Sc₂VO₄(AsO₄) (No. 119) | DFT (r2SCAN) | basal-plane hole effective mass: 2.9 mₑ | mh* (∥ c): 6.5 mₑ
Ti₂ON₂ (No. 1) | DFT (r2SCAN) | effective mass of holes in a direction inclined at 3° to [011]: 0.59 mₑ | effective mass of holes in a direction inclined at 5° to [101]: 2.5 mₑ | effective mass of holes in a direction inclined at 4° to [110]: 5.5 mₑ
lithium barium aluminum arsenide LiBaAlAs₂ (No. 12) | DFT (r2SCAN) | hole effective mass along the b axis: 0.25 mₑ | mh* (16° from c*): 0.89 mₑ | hole effective mass at 16° from the a axis: 2.3 mₑ
Ba2Ti4O9F2 (C2/m) | DFT (r2SCAN) | hole effective mass along the b axis: 2.5 mₑ | m* of holes at 18° from the c-axis: 22 mₑ | hole effective mass mh* at 18° from the (100) normal: 25 mₑ
cesium rubidium bismuth oxide CsRbBi₂O₄ (No. 5) | DFT (r2SCAN) | m* of holes at 18° from the c-axis: 1.1 mₑ | hole effective mass along the b axis: 4.3 mₑ | hole effective mass mh* at 18° from the (100) normal: 9.4 mₑ
cesium bismuth indium bromide CsBiIn₂Br₆ (No. 146) | r2SCAN+rVV10 | basal-plane hole effective mass: 0.64 mₑ | mh* (∥ c): 1.2 mₑ
Cs2SrU3S8 (R3m) | r2SCAN+rVV10 | basal-plane hole effective mass: 4.7 mₑ
CuNiP₂O₇ (No. 2) | r2SCAN+U | hole effective mass at 10° from the a axis: 18 mₑ | effective hole mass along a direction 18 degrees from the crystallographic b axis: 23 mₑ | mh* (15° from c*): 44 mₑ
PmO(OH) (No. 11) | DFT (r2SCAN) | mh* (∥ a): 1.6 mₑ | hole effective mass along the b axis: 1.7 mₑ | hole effective mass mh* normal to the (001) plane: 5.4 mₑ
Ba3InB9O18 (P63/m) | DFT (r2SCAN) | basal-plane hole effective mass: 3.0 mₑ
(NO₂)SbF₆ (No. 65) | r2SCAN+rVV10 | mh* (∥ c): 6.7 mₑ | mh* (∥ a): 7.2 mₑ | hole effective mass along the b axis: 16 mₑ
Tl2CaP4O12 (I-4) | DFT (r2SCAN) | basal-plane hole effective mass: 2.0 mₑ | mh* (∥ c): 4.8 mₑ
Ca3Mn2O7 (Cmcm) | r2SCAN+U | mh* (∥ c): 3.1 mₑ | hole effective mass along the b axis: 3.6 mₑ | mh* (∥ a): 22 mₑ
lanthanum dysprosium sulfide LaDy₃S₆ (No. 11) | DFT (r2SCAN) | m* of holes at 31° from the c-axis: 0.34 mₑ | hole effective mass along the b axis: 1.2 mₑ | hole effective mass mh* at 31° from the (100) normal: 1.7 mₑ
AgCu5F12 (P-1) | DFT (r2SCAN) | effective mass of holes in a direction inclined at 9° to [101]: 5.5 mₑ | mh* (10° from b*): 10 mₑ | hole effective mass mh* at 33° from the (100) normal: 15 mₑ
barium niobium oxide Ba₅Nb₂O₁₀ (No. 36) | DFT (r2SCAN) | mh* (∥ c): 11 mₑ
CuNiTeO₆ (No. 102) | r2SCAN+U | basal-plane hole effective mass: 2.0 mₑ
RbK(OH)Br (No. 11) | r2SCAN+rVV10 | hole effective mass along the b axis: 8.1 mₑ
Li₄PdSbO₆ (No. 5) | DFT (r2SCAN) | hole effective mass along the b axis: 5.0 mₑ | mh* (19° from c*): 7.6 mₑ | hole effective mass at 19° from the a axis: 18 mₑ
Bi₃B₆O₁₄ (No. 1) | DFT (r2SCAN) | hole effective mass mh* at 4° from the (100) normal: 1.3 mₑ | mh* (15° from b*): 3.2 mₑ | m* of holes at 16° from the c-axis: 9.6 mₑ
potassium beryllium scandium telluride KBeScTe₃ (No. 63) | r2SCAN+rVV10 | mh* (∥ a): 0.15 mₑ | mh* (∥ c): 1.0 mₑ | hole effective mass along the b axis: 2.3 mₑ
thallium lead nickel fluoride Tl₂PbNiF₆ (No. 59) | r2SCAN+U | hole effective mass along the b axis: 0.88 mₑ | mh* (∥ a): 3.4 mₑ | mh* (∥ c): 5.8 mₑ
SmHS (No. 187) | DFT (r2SCAN) | basal-plane hole effective mass: 0.20 mₑ | mh* (∥ c): 1.3 mₑ
thallium lead indium chloride TlPb₂InCl₈ (No. 10) | r2SCAN+rVV10 | hole effective mass along the b axis: 0.81 mₑ | effective mass of holes in a direction inclined at 4° to [101̄]: 2.0 mₑ | effective mass of holes in a direction inclined at 3° to [101]: 6.9 mₑ